Computed values

## InRb3Cs2I6 in C2/m
r2SCAN+rVV10 results
In quadrupolar coupling constant CQ (absolute value): 11.0 MHz
highest zero-field quadrupole resonance frequency of the In nuclei: 1.82 MHz

## Ba2AsTe5 in Cm
r2SCAN+rVV10 results
bare plasma frequency ωpl: 3.46 eV
root-mean-square Fermi velocity: 7.69 ×10⁵ m/s
interconnect figure of merit ρλ: 35.3 ×10⁻¹⁶ Ω m²
minimum plasma frequency: 1.10 eV
ħω_p (max): 5.23 eV
ρ × λ (best axis): 18.1 ×10⁻¹⁶ Ω m²

## Na in an interfacial interstitial site of the Ge-on-Si(001) heterostructure, 1.69×10¹⁴ per cm²
DFT-r2SCAN results
interfacial segregation energy (Si bulk reference): -0.29 eV
interfacial segregation energy (Ge bulk reference): -0.08 eV
partitioning energy (bulk Ge minus bulk Si): -0.22 eV

## AgCuMg2 in P4/mmm
DFT-r2SCAN results
density of states at the Fermi level: 0.28 per eV per atom

## W3TeO12 in P1
r2SCAN+U results
total magnetic moment per atom: 0.00 μ_B/atom

## Sn4GaPt3Sr2 in P-4m2
DFT-r2SCAN results
hyperbolic window width: 0.00 eV
⟨ε2^inter⟩ (800–2500 nm): 32

## InBaKF6 in P-31c
DFT-HSE06 results
theoretical minimum vertical gap between the valence and conduction bands: 7.49 eV
bandgap calculated with spin–orbit coupling (SOC): 7.49 eV

## InCdZn2Ca2Ba in R3m, 1 + 1 superlattice
DFT-HSE06 results
theoretical Eg: 0.00 eV

## Zn3Pt4ScLa2 in P-4m2
DFT-r2SCAN results
volume: 19.9 Å3/atom

## Nb2Ti2C3N in R-3m, (11-20)-oriented surface, 4.6 Å film
DFT-HSE06 results
remark: doubtful: it includes the strain energy of another functional's geometry
surface energy σ: 3.53 J/m2

## La3PSe2 in P-3m1
r2SCAN+rVV10 results
real part of the dielectric function at 633 nm: 2.2
imaginary relative permittivity (2nk) at 633 nm: 1.9

## Sc6O5N in C2/m
DFT-r2SCAN results
volume: 11.1 Å3/atom